Simulation summary

## Sc₂S in P3̄m1, no. 164
r2SCAN+rVV10 results
largest atomic magnetic moment: 0.27 Bohr magnetons
magnetization: 0.00 T
magnitude of the spin polarisation P at the Fermi energy: 0.00 %
energy of the lowest non-ferromagnetic order relative to the ferromagnetic state: -15 meV per magnetic atom

## Cu2CdGeSe3S in Cm, Fe on Cu's site, in the growth that favours it most
r2SCAN with HSE06 band edges results
formation energy in the +1 charge state with the Fermi level at the valence band maximum: -0.02 eV
formation energy in the 0 charge state with the Fermi level at the valence band maximum: 0.90 eV
formation energy in the -1 charge state with the Fermi level at the valence band maximum: 2.66 eV

## AlZn₃Ca₃ in C2/m, no. 12
DFT (r2SCAN) results
volume: 24.2 Å³ per atom

## RbMgAlCl6 in P-31c
r2SCAN+rVV10 results
magnitude of the Mg quadrupole coupling constant: 1.10 MHz
highest pure quadrupole resonance frequency of magnesium: 0.329 MHz
V_zz at the Al nucleus: -0.08 ×10²¹ V/m²
Al quadrupolar asymmetry parameter η_Q: 0.00
magnitude of the Al quadrupole coupling constant: 0.283 MHz
highest pure quadrupole resonance frequency of aluminum: 0.085 MHz

## Mg₃EuCs₄F₁₂ in R3̄m, no. 166
DFT (r2SCAN) results
E above hull: 0.0 meV atom⁻¹
energy of cohesion: 4.57 eV atom⁻¹
ρ: 4.64 g cm⁻³

## Zr9C in P63/mmc
DFT (r2SCAN) results
ρ: 6.37 g cm⁻³
energy relative to the most stable decomposition products: 24 meV atom⁻¹
energy of cohesion: 6.08 eV atom⁻¹
electronic density of states at the Fermi level N(E_F): 0.63 per eV per atom

## KScCr2O8 in P-3m1
DFT (r2SCAN) results
ab-plane effective electron mass: 1.5 m₀
electron effective mass along [001]: 7.1 m₀

## V₂Er₂O₇ in Fd3̄m, no. 227
r2SCAN+U results
modulus of elasticity in shear: 103 GPa
elastic modulus (E): 267 GPa
Poisson coefficient: 0.30
ρ: 7.43 g cm⁻³
B: 219 GPa
universal anisotropy index A^U: 0.12

## Ca2PdCu3Sn4 in P-4m2
DFT (r2SCAN) results
interband ε_2 at 0.5 eV: 69
interband ε_2 at 0.75 eV: 39
interband ε_2 at 1 eV: 21
interband ε_2 at 1.25 eV: 29
interband ε_2 at 1.5 eV: 20
interband ε_2 at 2 eV: 8.7

## AlTi₄C₂Se in P6̄m2, no. 187, in the unit cell of Hf₄AlC₂Se
DFT (PBEsol) results
density of states within about 0.2 eV of the Fermi energy: 0.337 states/eV per atom

## TiIrAl in P-62m
DFT (r2SCAN) results
elastic stiffness C11: 337 GPa
elastic stiffness C12: 178 GPa
elastic stiffness C13: 111 GPa
elastic stiffness C33: 298 GPa
elastic stiffness C44: 94.7 GPa

## Zn₂TbGdAs₂O₂ in P4mm, no. 99
DFT (r2SCAN) results
M_tot (excl. Tb 4f): 0.00 μB per formula unit

## SrFe4O8 in P-1
r2SCAN+U results
average Bader volume of Sr: 19.5 Å3
average Bader volume of Fe: 7.3 Å3
average Bader volume of O: 14.9 Å3

## SrPO3F in P21/c
DFT (r2SCAN) results
density-of-states mass of conduction electrons: 0.49 m₀
CB effective density of states at 300 K: 8.6e+18 cm⁻³
energy offset of the second conduction band from the first: 1.77 eV
valence-band hole effective mass: 9.2 m₀
density of states effective mass of holes: 11 m₀
300 K effective density of valence-band states N_V: 9.2e+20 cm⁻³

## K3La2ScS6 in C2/m
r2SCAN+rVV10 shifted to the HSE06 gap results
n_∞: 2.18
high-frequency dielectric constant ε_∞: 4.74
optical constant n at 589 nm: 2.29
optical birefringence (λ → ∞): 0.123
birefringence at 589 nm: 0.157
ν_d: 13

## Be₃ZnTe₄ in P4̄3m, no. 215, conduction electrons
r2SCAN+SOC results
Seebeck coefficient at 300 K and a carrier concentration of 1e+18 cm⁻³: -356 μV/K
Seebeck coefficient at 300 K and a carrier concentration of 1e+19 cm⁻³: -179 μV/K
Seebeck coefficient at 300 K and a carrier concentration of 1e+20 cm⁻³: -111 μV/K
Seebeck coefficient at 300 K and a carrier concentration of 1e+21 cm⁻³: -46 μV/K